Calculated properties

* PtAu3 (space group P4/mmm): PET-OMat-S (machine-learned potential) cell volume (Z = 1) 69.04 Å³, volume per atom 17.26 Å³
* orthorhombic TiFeGa (space group Pnma, #62): r²SCAN unit-cell volume (Z = 4) 172.7 Å³, volume per atom 14.39 Å³